Calculated properties

Sc6Au5Sn (Immm) by r2SCAN meta-GGA -> cell volume (Z = 2) 477.8 Å³
indium gold antimonide (InAuSb<sub>2</sub>) (C2/m) by MACE-MPA-0 (machine-learned potential) -> cell volume V (Z = 2) 208.4 Å³